We ran LDA on CaF₈Hg₃ in Pm3̄m, #221 and found that its unit cell volume is 160.7 Å³ and its number of formula units Z is 1.

We ran PBEsol on magnesium acetylide in P4₂/mnm, #136 and found that its unit cell volume is 75.42 Å³ and its number of formula units Z is 2.

We ran PBEsol on α-ThSi2-type calcium disilicide and found that its cell volume is 240.3 Å³, its number of atoms in the cell is 12 and its volume per atom is 20.03 Å³.

When TiO2 in Fd-3m is calculated with Buckingham (force field), the volume of the conventional unit cell is 611.8 Å³ and the number of atoms in the cell is 24.

When KNbO₂ in P6₃/mmc, #194 is calculated with HSEsol, the unit cell volume (Z = 2) is 97.52 Å³ and the volume per atom is 12.19 Å³.

We ran r2SCAN+D3(BJ)+SOC on B₂PtRh in I4̄m2, #119 and found that its unit cell volume is 105.7 Å³ and its number of formula units Z is 2.

We ran r2SCAN on ruthenium and found that its unit cell volume is 27.09 Å³, its number of atoms in the cell is 2 and its volume per atom is 13.55 Å³.

When CGeSi₂ in P4̄m2, #115 is calculated with PBEsol, the unit cell volume is 59.68 Å³ and the number of formula units Z is 1.

We ran r2SCAN on CoGa₅Nb in P4/mmm, #123 and found that its cell volume is 106.1 Å³, its number of atoms in the cell is 7 and its volume per atom is 15.16 Å³.

When Ba2Mg3Ag in R-3m is calculated with SevenNet-l3i5 (machine-learned potential), the conventional cell volume (hexagonal axes, 18 atoms) is 571.3 Å³.

We ran r2SCAN on AgLi₄PaSi₃ in Pmm2, #25 and found that its cell volume (Z = 1) is 144.6 Å³ and its volume per atom is 16.07 Å³.

When cesium hexafluoroiodate(V) in R3̄, #148 is calculated with r2SCAN, the conventional cell volume (hexagonal axes, 24 atoms) is 445.2 Å³ and the volume per atom is 18.55 Å³.

We ran PBEsol on C₅MoNbSi₃ in Cm, #8 and found that its volume of the conventional unit cell (Z = 2) is 231.0 Å³.

We ran PBE+D3(BJ) on SSeTa in C2, #5 and found that its volume of the conventional unit cell is 489.1 Å³ and its number of atoms in the cell is 24.

We ran HSE06+D3(BJ) on H₄Hf₂SSe₃ in Cm, #8 and found that its unit-cell volume (Z = 2) is 388.9 Å³.

When AuGaTi in F4̄3m, #216 is calculated with r2SCAN, the volume of the conventional unit cell is 221.3 Å³ and the number of formula units Z is 4.

We ran PET-OMat-S (machine-learned potential) on AgORb in I4/mmm, #139 and found that its cell volume V is 612.4 Å³ and its number of atoms in the cell is 24.

We ran PBE on Ru₂TaTi in P4/mmm, #123 and found that its unit cell volume is 61.09 Å³, its number of atoms in the cell is 4 and its volume per atom is 15.27 Å³.

We ran PBE on NaLiBa2Pd2H6 in P-3m1 and found that its unit cell volume (12 atoms) is 185.9 Å³.

When rutile hafnium oxide is calculated with PBE, the cell volume V (Z = 2) is 76.85 Å³ and the volume per atom is 12.81 Å³.

When N₅TeZr₄ in P3̄m1, #164 is calculated with PBEsol, the volume of the unit cell is 143.7 Å³ and the number of atoms in the cell is 10.

We ran WC on MgOZr₃ in Pm3̄m, #221 and found that its unit cell volume is 90.10 Å³ and its number of formula units Z is 1.

When LiNbSe₃ in R3̄, #148 is calculated with MACE-MPA-0 (machine-learned potential), the volume of the unit cell (hexagonal axes, Z = 6) is 676.8 Å³ and the volume per atom is 22.56 Å³.

When NiPtV in Pmmm, #47 is calculated with r2SCAN, the unit cell volume is 77.10 Å³ and the number of formula units Z is 2.

When Al₃AsPSb in P3m1, #156 is calculated with MACE-MPA-0 (machine-learned potential), the cell volume (Z = 1) is 145.2 Å³ and the volume per atom is 24.21 Å³.

When C₁₆H₁₀BrF₃N₂O in P1̄, #2 is calculated with r2SCAN+rVV10, the unit cell volume is 728.6 Å³ and the number of formula units Z is 2.

When Mg6SSeTe4 in P3m1 is calculated with SevenNet-l3i5+D3(BJ) (machine-learned potential), the unit cell volume (Z = 1) is 356.7 Å³.

When NiAs-type PtSn in P63/mmc is calculated with PBEsol, the unit cell volume (4 atoms) is 79.92 Å³.

We ran r2SCAN on Ag₂Th in P6/mmm, #191 and found that its volume of the unit cell is 68.63 Å³ and its number of formula units Z is 1.

When nickel disilicide in Fm3̄m, #225 is calculated with PET-MAD-S 1.6 (machine-learned potential), the unit cell volume is 154.8 Å³, the number of formula units Z is 4 and the volume per atom is 12.90 Å³.

We ran BEEF-vdW on RhCdIn in Imma and found that its conventional cell volume (12 atoms) is 265.9 Å³.

We ran r2SCAN+rVV10 on InSbTe₃ in R3m, #160 and found that its unit cell volume (hexagonal axes, Z = 3) is 484.2 Å³ and its volume per atom is 32.28 Å³.